First-principles data

Calculations on GaCoPr (Pnma, orthorhombic) with r²SCAN yield a Pr 5d projected DOS at the Fermi level (states/eV per Pr atom) of 0.54, a Co 3d projected DOS at the Fermi level (states/eV per Co atom) of 0.57, a Ga 4s projected DOS at the Fermi level (states/eV per Ga atom) of 0.018 and a Ga 4p projected DOS at the Fermi level (states/eV per Ga atom) of 0.40.

With r²SCAN, we obtain for Ca3ScZr2As6 (C2/m) a Ca 3d projected DOS at the Fermi level (states/eV per Ca atom) of 0.098, a Sc 3d projected DOS at the Fermi level (states/eV per Sc atom) of 0.11, a Zr 4d projected DOS at the Fermi level (states/eV per Zr atom) of 0.13, an As 4s projected DOS at the Fermi level (states/eV per As atom) of 0.002 and an As 4p projected DOS at the Fermi level (states/eV per As atom) of 0.31.

With r²SCAN, we obtain for AuCuSc₂ (P4/mmm, tetragonal) a Sc 3d projected DOS at the Fermi level (states/eV per Sc atom) of 0.82, a Cu 3d projected DOS at the Fermi level (states/eV per Cu atom) of 0.14 and an Au 5d projected DOS at the Fermi level (states/eV per Au atom) of 0.075.

Calculations on GaCu₃Ca₃ (C2/m, monoclinic) with r²SCAN yield a Ca 3d projected DOS at the Fermi level (states/eV per Ca atom) of 0.50, a Cu 3d projected DOS at the Fermi level (states/eV per Cu atom) of 0.087, a Ga 4s projected DOS at the Fermi level (states/eV per Ga atom) of 0.044 and a Ga 4p projected DOS at the Fermi level (states/eV per Ga atom) of 0.97.